We ran r2SCAN on MnPtPaO₆ in C2/c and found that its energy above hull is 189 meV/atom, its cohesive energy is 5.73 eV/atom, its density is 8.90 g/cm³ and its formation energy with spin-orbit coupling is -2.161 eV/atom.